DFT-r2SCAN predicts that Hg2PbPd9 (space group I4mm, no. 107) has a net moment of 0.00 μB/formula unit.
DFT-PBEsol gives Cu2InRh3 (space group P4/mmm, no. 123) (remark: another spin order may be lower) a net moment of 1.19 μB/formula unit.
r2SCAN+U+rVV10 predicts that Ga2O4SeTi (space group Pbcm, no. 57) has a net moment of 0.00 μB/formula unit.
DFT-r2SCAN predicts that InMoZr2 (space group Fm-3m, no. 225) has a net moment of 0.00 μB/formula unit.
r2SCAN+U gives NaCoRh2O5 (space group Cmcm) a net moment of 1.00 μB/formula unit.
HSEsol predicts that Cd2Nb2O7 (space group I-42d, no. 122) has a net moment of 0.00 μB/formula unit.
r2SCAN+U predicts that O9P2Pb2V (space group P2_1/c, no. 14) has a net moment of 0.00 μB/formula unit.
r2SCAN+rVV10 gives Br2Cs2I5Tl3 (space group Amm2, no. 38) a net moment of 0.00 μB/formula unit.
DFT-PBE gives Li2Si2Zr (space group I4/mmm, no. 139) a net moment of 0.00 μB/formula unit.
DFT-r2SCAN gives GaPt2V (space group P6_3/mmc, no. 194) (remark: another spin order may be lower) a net moment of 1.29 μB/formula unit.
DFT-r2SCAN gives Dy5S7 (space group C2/m, no. 12) (remark: 4f moments left out) a net moment of 0.00 μB/formula unit.
DFT-r2SCAN predicts that Li4NNa (space group R-3m, no. 166) has a net moment of 0.00 μB/formula unit.
AM05 predicts that CrPt4V (space group Pmmm, no. 47) (remark: another spin order may be lower) has a net moment of 1.36 μB/formula unit.
DFT-r2SCAN predicts that DyNiGe2 (space group Cmcm) (remark: 4f moments left out) has a net moment of 0.00 μB/formula unit.
DFT-r2SCAN predicts that Mg2N4SrW (space group I-42m, no. 121) has a net moment of 0.00 μB/formula unit.
DFT-r2SCAN gives CoRh4Sc5 (space group P4/mmm, no. 123) a net moment of 0.00 μB/formula unit.
DFT-r2SCAN gives F3FeLi (space group P1, no. 1) a net moment of 2.0 μB/formula unit.
r2SCAN+rVV10 gives Mn3NaO6 (space group Cmcm, no. 63) a net moment of 0.00 μB/formula unit.
mBEEF predicts that EuHg (space group R-3m, no. 166) (remark: another spin order may be lower) has a net moment of 7.83 μB/formula unit.
r2SCAN+rVV10 gives BiPbTh (space group P4/nmm, no. 129) a net moment of 0.00 μB/formula unit.
r2SCAN+rVV10 gives Cl2S2Ta (space group C2/m, no. 12) a net moment of 0.00 μB/formula unit.
DFT-r2SCAN predicts that L12 MnPd3 (space group Pm-3m, no. 221) (remark: other calculations of this phase find no net moment) has a net moment of 4.94 μB/formula unit.
DFT-HSE06 predicts that HfRu4V3 (space group P4/mmm, no. 123) (remark: another spin order may be lower) has a net moment of 3.02 μB/formula unit.
DFT-r2SCAN predicts that CuNiPt (space group P3m1, no. 156) (remark: another spin order may be lower) has a net moment of 0.89 μB/formula unit.
DFT-r2SCAN gives C4Hf3Ta (space group R-3m, no. 166) a net moment of 0.00 μB/formula unit.
DFT-r2SCAN predicts that BCo2Re3Ta3 (space group P-62m, no. 189) has a net moment of 0.00 μB/formula unit.
r2SCANh gives SrZn(CN2)2 (space group Ccce) a net moment of 0.00 μB/formula unit.
r2SCAN+U gives MgV2O2F6 (space group P1) a net moment of 2.00 μB/formula unit.
DFT-r2SCAN predicts that CaGeSc (space group Pnma, no. 62) has a net moment of 1.00 μB/formula unit.
r2SCAN+rVV10 predicts that Pb2SnO4 (space group P42/mbc) has a net moment of 0.00 μB/formula unit.
r2SCAN+rVV10 gives NiTe5Zn3 (space group Cmc2_1, no. 36) a net moment of 0.00 μB/formula unit.
DFT-r2SCAN gives Sc2Zr5Cd9 (space group P4/mmm) a net moment of 1.32 μB/formula unit.